Computed values

crystal, space group, system, theory, remark, result, experimental value
fcc copper (Cu), -, -, DFT-PBEsol, -, mean linear thermal expansion coefficient at 300 K 14.09 10⁻⁶/K; mean Grüneisen parameter at 300 K 2.011; heat capacity at constant pressure at 300 K 24.25 J/(mol K); entropy at 298.15 K 31.44 J/(mol K), "linear thermal expansion coefficient = 16.8 10⁻⁶/K (hard drawn), Grüneisen parameter = 1.96 (fcc), heat capacity = 24.3 J/(mol K) (293 K), standard entropy = 33.15 J/(mol K) (native copper, 298 K)"
tetragonal Ti₂Ag intermetallic, "I4/mmm, no. 139", "(100) facet, film thickness 4.4 Å", PBEsol+DMFT, -, electronic heat capacity coefficient γ 18.666 mJ/(mol K²), -
triclinic zinc nickel fluoride (ZnNiF₄), "P1̄, no. 2", -, r2SCAN+U, -, vibrational entropy (50 K) 10.2 J/(mol K); vibrational entropy (100 K) 38.4 J/(mol K); vibrational entropy (200 K) 99.0 J/(mol K); vibrational entropy (298 K) 146.4 J/(mol K); vibrational entropy (600 K) 241.8 J/(mol K); vibrational entropy (1000 K) 316.2 J/(mol K), -
Pt3SnSb5, P2/m, -, DFT-r2SCAN, -, energy above hull 0.0 meV/atom; cohesive energy 4.19 eV/atom; states at Fermi level 0.22 per eV per atom; unenhanced Sommerfeld coefficient 4.59 mJ/(mol K²); density 10.21 g/cm³; formation energy with spin-orbit coupling -0.511 eV/atom, -
Cu₂Al₃ with 3 of 8 Cu atoms replaced by Fe, -, -, DFT-r2SCAN, -, volume change on forming from the elements 1.39 %; heat of formation -0.2320 eV/atom; energy above competing phases -0.0203 eV/atom, -
triclinic ZnBaSi₃O₈, "P1̄, no. 2", -, DFT-r2SCAN, -, isochoric heat capacity (50 K) 46 J/(mol K); isochoric heat capacity (100 K) 98 J/(mol K); isochoric heat capacity (200 K) 170 J/(mol K); isochoric heat capacity (298 K) 216 J/(mol K); isochoric heat capacity (600 K) 282 J/(mol K); isochoric heat capacity (1000 K) 307 J/(mol K), -
monoclinic magnesium nickel germanide (Mg₂NiGe₂), "C2/m, no. 12", -, DFT-r2SCAN, -, energy above hull 37 meV/atom; cohesive energy 3.45 eV/atom; states at Fermi level 0.30 per eV per atom; unenhanced Sommerfeld coefficient 3.55 mJ/(mol K²); density 5.00 g/cm³, -
V, P63/mmc, -, PBEsol+DMFT, -, electronic heat capacity coefficient γ 5.379 mJ/(mol K²), V (Im-3m): Sommerfeld coefficient = 9.26 mJ/(mol K²) (low-temperature calorimetry)
rhombohedral LaCo₂Zn intermetallic, "R3m, no. 160", -, DFT-r2SCAN, -, energy above hull 62 meV/atom; cohesive energy 3.83 eV/atom; states at Fermi level 0.55 per eV per atom; unenhanced Sommerfeld coefficient 5.20 mJ/(mol K²); density 7.07 g/cm³, -
orthorhombic NiPt₂Cu₅ intermetallic, "Pbam, no. 55", -, DFT-r2SCAN, -, energy above hull 28 meV/atom; cohesive energy 4.56 eV/atom; states at Fermi level 0.49 per eV per atom; unenhanced Sommerfeld coefficient 9.20 mJ/(mol K²); density 12.83 g/cm³; formation energy with spin-orbit coupling -0.111 eV/atom, -
LaScNiP2, P63mc, -, PBEsol+DMFT, -, electronic heat capacity coefficient γ 1.185 mJ/(mol K²), -
half-Heusler lithium zinc antimonide (LiZnSb), -, -, DFT-r2SCAN, -, isochoric heat capacity (50 K) 24.3 J/(mol K); isochoric heat capacity (100 K) 46.5 J/(mol K); isochoric heat capacity (200 K) 64.2 J/(mol K); isochoric heat capacity (298 K) 69.6 J/(mol K); isochoric heat capacity (600 K) 73.5 J/(mol K); isochoric heat capacity (1000 K) 74.4 J/(mol K), -
tetragonal YZn₂Ga₂ intermetallic, "I4/mmm, no. 139", -, DFT-r2SCAN, -, energy above hull 50 meV/atom; cohesive energy 3.02 eV/atom; states at Fermi level 0.23 per eV per atom; unenhanced Sommerfeld coefficient 2.70 mJ/(mol K²); density 6.65 g/cm³, -
Ba2LaGaTe3Se2, Ima2, -, "a learned potential, harmonic, at constant volume, without any electrons' part, on a structure that the potential relaxed and DFT didn't", -, harmonic heat capacity at 298 K by a learned potential 218.7 J/(mol K), -
hexagonal Mg₄Cu₃ intermetallic, "P6/mmm, no. 191", -, DFT-r2SCAN, -, energy above hull 70 meV/atom; cohesive energy 2.68 eV/atom; states at Fermi level 0.34 per eV per atom; unenhanced Sommerfeld coefficient 5.53 mJ/(mol K²); density 4.16 g/cm³, -
Zr6NiGa2, P-62m, -, PBEsol+DMFT, -, electronic heat capacity coefficient γ 24.615 mJ/(mol K²), -
BiMgNi2O6, R3, -, "r2SCAN+rVV10, harmonic", -, ratio of the lowest phonon gap's upper edge to its lower (1 if there is no gap) by r2SCAN 1.16; zero-point energy by r2SCAN 65.0 meV per atom; vibrational entropy at 298 K by r2SCAN 180 J/(mol K), -
hexagonal CrCo₃ intermetallic, "P6₃/mmc, no. 194", -, PBEsol+DMFT, -, electronic heat capacity coefficient γ 17.412 mJ/(mol K²), -
tetragonal V₄Fe intermetallic, "I4/m, no. 87", under an applied pressure of 6 GPa, PBEsol+DMFT, -, electronic heat capacity coefficient γ 12.210 mJ/(mol K²), -
tetragonal GdNi₂Sn₂ intermetallic, "P4/nmm, no. 129", -, DFT-r2SCAN, -, energy above hull 0.0 meV/atom; cohesive energy 4.47 eV/atom; states at Fermi level 0.47 per eV per atom; unenhanced Sommerfeld coefficient 5.50 mJ/(mol K²); density 8.83 g/cm³; formation energy with spin-orbit coupling -0.496 eV/atom, -
orthorhombic ordered ZrGa₁.₅Al₁.₅, "Pmmm, no. 47", -, DFT-r2SCAN, -, energy above hull 61 meV/atom; cohesive energy 4.32 eV/atom; states at Fermi level 0.45 per eV per atom; unenhanced Sommerfeld coefficient 4.24 mJ/(mol K²); density 5.78 g/cm³, -
LaInAl3, Imma, -, DFT-r2SCAN, -, energy above hull 16 meV/atom; cohesive energy 3.82 eV/atom; states at Fermi level 0.35 per eV per atom; unenhanced Sommerfeld coefficient 4.10 mJ/(mol K²); density 5.00 g/cm³, -
amorphous Ge35Te50Se15, -, -, r2SCAN+rVV10, a learned potential made the glass, vibrational entropy at 300 K 5.42 k_B per atom; zero-point energy 22.2 meV/atom, -
trigonal barium calcium telluride (BaCa₂Te₃), "P3̄m1, no. 164", -, r2SCAN+rVV10, -, vibrational entropy (50 K) 42.0 J/(mol K); vibrational entropy (100 K) 110.4 J/(mol K); vibrational entropy (200 K) 202.2 J/(mol K); vibrational entropy (298 K) 259.8 J/(mol K); vibrational entropy (600 K) 363.0 J/(mol K); vibrational entropy (1000 K) 439.2 J/(mol K), -